Pb2MgI6 (C2/m) / r2SCAN+rVV10 / energy above hull 16 meV/atom / cohesive energy 2.74 eV/atom / density 5.52 g/cm³ / formation energy with spin-orbit coupling -0.815 eV/atom